{"compound": "Cs₃RbCu₂F₉", "space_group": "P3̄m1", "method": "r²SCAN", "quadrupole coupling size (Cu) [MHz]": 71.1, "highest NQR line (Cu) [MHz]": 35.6}
{"compound": "orthorhombic CaH₂", "system": "Y substitutional on Ca, under the most favorable growth conditions for the defect", "method": "r2SCAN with HSE06 band edges", "formation energy with Fermi level at valence band top (charge +1) [eV]": -2.66, "formation energy with Fermi level at valence band top (charge 0) [eV]": 1.13}
{"compound": "Ba₂Ir₂Sn₂B", "space_group": "C2/m", "method": "r²SCAN", "reflectance (450 nm) [%]": 41, "reflectance (550 nm) [%]": 39, "reflectance (633 nm) [%]": 37, "reflectance (650 nm) [%]": 37}
{"compound": "Cd2PbSe2Te", "space_group": "P3m1", "system": "on the lattice of Cd2HgSe2Te", "method": "WC", "mean electron effective mass [electron masses]": 0.40}
{"compound": "W₅As₄", "space_group": "I4/m", "method": "r²SCAN", "calculated band gap with spin-orbit coupling [eV]": 0.00}
{"compound": "AgIn₃Se₅", "space_group": "P1", "system": "n-type carriers", "method": "HSE06 + spin-orbit coupling", "Seebeck coefficient at 300 K (doping 1e+18 per cm³) [μV/K]": -238, "Seebeck coefficient at 300 K (doping 1e+19 per cm³) [μV/K]": -86, "Seebeck coefficient at 300 K (doping 1e+20 per cm³) [μV/K]": -24}
{"compound": "SnBr2I2", "space_group": "C2/c", "method": "r²SCAN", "calculated smallest direct gap [eV]": 2.478}
{"compound": "Ru2B3", "space_group": "P63/mmc", "method": "r2SCAN+DMFT at 600 K with a fixed double counting, paramagnetic", "paramagnet's gap by DMFT [eV]": 0.0, "mass enhancement by DMFT": 1.11, "electronic heat capacity coefficient γ by DMFT, per formula unit [mJ/(mol K²)]": 2.2, "largest instantaneous local moment along one axis by DMFT [μB]": 1.49, "paramagnet's largest lasting local moment along one axis by DMFT [μB]": 0.05}
{"compound": "Ba₂Au₁₅In₂", "space_group": "R3̄m", "method": "r²SCAN", "unscreened plasma energy of free electrons [eV]": 4.11, "least unscreened plasma energy over polarisations [eV]": 3.57, "plasmonic quality −ε1/ε2 at 633 nm": 0.84, "sunlight absorbed by an opaque piece [%]": 32, "daylight through a 10 nm film [%]": 38, "width of hyperbolic range [eV]": 0.00}
{"compound": "Bi₆SeO₁₂", "space_group": "R3̄", "method": "r²SCAN", "highest polar longitudinal frequency [cm-1]": 651}
{"compound": "KNa₂O(OH)", "space_group": "I4mm", "system": "H-site vacancy", "method": "r2SCAN with HSE06 band edges", "remark": "further charges may be stable", "transition level above valence band (0/-1) [eV]": 1.76, "transition level below conduction band (0/-1) [eV]": 2.09}
{"compound": "PtNi₅", "space_group": "Cmmm", "method": "r²SCAN", "volume [Å³ per atom]": 11.4}
{"compound": "TiAs2S6", "space_group": "R3", "system": "+1.5% biaxial strain in the (0001) plane", "method": "LDA", "lowest optical phonon at the zone centre (negative if imaginary) [cm⁻¹]": 86.27}
{"compound": "Mn₂Fe", "space_group": "Cm", "method": "r²SCAN", "mean Bader basin volume (Mn) [Å³]": 12.8, "mean Bader basin volume (Fe) [Å³]": 13.3}
{"compound": "Ba₂SrO₃", "space_group": "Immm", "system": "H in an interstitial position, under the most favorable growth conditions for the defect", "method": "r2SCAN with HSE06 band edges", "formation energy with Fermi level at valence band top (charge +1) [eV]": -1.16, "formation energy with Fermi level at valence band top (charge -1) [eV]": 4.40}
{"compound": "ZnInAsSe", "space_group": "R3m", "system": "T = 300 K", "method": "r2SCAN+rVV10", "frequency below which heat is carried in 100 nm grains (50%) [cm-1]": 52, "frequency below which heat is carried in 100 nm grains (90%) [cm-1]": 117}
{"compound": "Rb2NaPuBr6", "space_group": "P21/c", "method": "r2SCAN+U", "energy above hull [meV/atom]": 10, "density [g/cm³]": 4.24}
{"compound": "Ag₂B₂SeS₃", "space_group": "C2", "method": "r²SCAN", "mean Bader basin volume (Ag) [Å³]": 18.9, "mean Bader basin volume (B) [Å³]": 4.6, "mean Bader basin volume (Se) [Å³]": 23.4, "mean Bader basin volume (S) [Å³]": 21.3}
{"compound": "Ba2CuGeSi2", "space_group": "Fmmm", "method": "r²SCAN", "quadrupole coupling size (Ge) [MHz]": 26.7, "highest NQR line (Ge) [MHz]": 4.44, "field gradient Vzz (Si) [×10²¹ V/m²]": 2.43, "field gradient's asymmetry (Si)": 0.31}
{"compound": "YHfPt₆", "space_group": "R3̄m", "method": "r²SCAN", "density [g/cm³]": 17.93, "energy above competing phases [meV/atom]": 30, "cohesive energy [eV/atom]": 6.66, "states at Fermi level [per eV per atom]": 0.58}
{"compound": "BaMnRhO₆", "space_group": "P312", "method": "r²SCAN", "mean phonon frequency [cm-1]": 356, "Debye temperature of the mean phonon frequency [K]": 683, "widest phonon gap [cm-1]": 63, "zero point energy [meV/atom]": 66.2, "isochoric specific heat at 298 K [J/(g K)]": 0.437}
{"compound": "Ca₂Pt₄CuAs₃", "space_group": "P4̄m2", "method": "r²SCAN", "electrons per atom (filled shells, Pt 5d)": 9.0, "band centre from the Fermi level (filled shells, Pt 5d) [eV]": -3.78, "electrons per atom (filled shells, Cu 3d)": 9.8, "band centre from the Fermi level (filled shells, Cu 3d) [eV]": -2.66, "electrons per atom (filled shells, As 4s)": 1.7, "band centre from the Fermi level (filled shells, As 4s) [eV]": -12.20}
{"compound": "Eu₂PBr", "space_group": "R3̄m", "method": "r2SCAN+rVV10", "magnetisation [T]": 1.44, "spin polarisation at Fermi level [%]": 96}
{"compound": "Ba2P2S6", "space_group": "P21/c", "method": "r2SCAN+rVV10", "mean on site force constant (Ba) [N/m]": 64, "mean on site force constant (P) [N/m]": 395, "mean on site force constant (S) [N/m]": 145}
{"compound": "MnFe6Ge", "space_group": "P-6m2", "method": "r²SCAN", "wavelength (dip in reflectance) [nm]": 690, "reflectance (dip in reflectance) [%]": 55}
{"compound": "Pd₃Pt₂In₂", "space_group": "C2/m", "method": "r²SCAN", "electrons per atom (filled shells, Pd 4d)": 9.4, "band centre from the Fermi level (filled shells, Pd 4d) [eV]": -2.74, "electrons per atom (filled shells, Pt 5d)": 9.1, "band centre from the Fermi level (filled shells, Pt 5d) [eV]": -2.98, "electrons per atom (filled shells, In 5s)": 1.1, "band centre from the Fermi level (filled shells, In 5s) [eV]": -6.64}
{"compound": "Ba₂Pt₄SnBi₃", "space_group": "P4̄m2", "method": "r2SCAN+rVV10", "permittivity at 633 nm (ε1)": -4.7, "permittivity at 633 nm (ε2)": 16}
{"compound": "NaSc(SeO3)2", "space_group": "Pnma", "method": "PBEsol", "formation energy [eV per atom]": -1.78}
{"compound": "Pt2Au2IrO5", "space_group": "C2/m", "method": "r²SCAN", "volume [Å³ per atom]": 13.6}
{"compound": "ThIrBi", "space_group": "F-43m", "method": "HSE06", "calculated band gap with spin-orbit coupling [eV]": 0.00}
{"compound": "La₂AsTe", "space_group": "C2/m", "method": "r²SCAN", "density of states within about 0.4 eV of the Fermi level [states/eV per atom]": 0.430}
{"compound": "La₅Ga₂Al", "space_group": "I4/mcm", "method": "r²SCAN", "nearest neighbours (Ga–Ga) [Å]": 2.63, "nearest neighbours (La–Ga) [Å]": 3.26, "nearest neighbours (La–Al) [Å]": 3.35}